Calculated properties

Ba2 Co1 O6 Te1 (space group C2/m) | r2SCAN+U | V/N 14 Å3/atom
Co1 O3 Tc1 (space group R-3) | r2SCAN+U | compression modulus 183 GPa
HfZr2Ni4Bi2Sb2 (space group I-42m) | r2SCAN shifted to the HSE06 gap | static refractive index n(0) 4.23 | electronic contribution to the dielectric constant 17.9 | real refractive index (589 nm) 5.48 | long-wavelength birefringence 0.018 | optical anisotropy Δn (589 nm) 0.271 | direct optical absorption onset E_onset at 1 μm⁻¹ 1.39 eV
bismuth oxytelluride (space group I4/mmm), +1.6% biaxial strain in the (110) plane | r²SCAN | lowest Γ-point phonon frequency excluding acoustic modes (imaginary reported as negative) -31.54 cm⁻¹
W(110) on LaScO3(100) (orthorhombic perovskite structure) | r2SCAN+rVV10 (remark: this method failed a lab check: a work of adhesion's change between two substrates) | work of separation (WoS) 2.05 J m⁻² | metal–substrate work of adhesion W_a (not exceeding 2σ_metal) 2.05 J m⁻² | contact angle (CA) 118 °
P4 Se5 (space group Pna2_1) | r2SCAN+D4 | computed direct band gap 2.03 eV
zinc molybdate (space group P2_1/c) | r²SCAN | averaged Zn self-IFC 150 N/m | averaged Mo self-IFC 944 N/m | averaged O self-IFC 263 N/m
F5 Ga1 In2 (space group P4/mmm) | r²SCAN | electron mass m* in the basal (ab) plane 0.63 m0 | electron mass parallel to the c-axis 1.1 m0